DFT results

Q: What does DFT (PBE) give for pyrite-type CdS2 in Pa-3, no. 205?
A: The unit cell volume is 262.8 Å³ and the number of atoms in the cell is 12.

Q: What does r2SCAN meta-GGA give for AlY2Te2Cl5 in C2/m, no. 12?
A: The unit cell volume (Z = 4) is 1331 Å³ and the volume per atom is 33.28 Å³.

Q: What does HISS give for IrGe in P213, no. 198?
A: The unit cell volume (Z = 4) is 112.8 Å³.

Task: estimate the r2SCAN meta-GGA result for ordered AcSe0.5S0.5 in R-3m, no. 166.
Answer: unit cell volume (hexagonal axes, 12 atoms) 359.5 Å³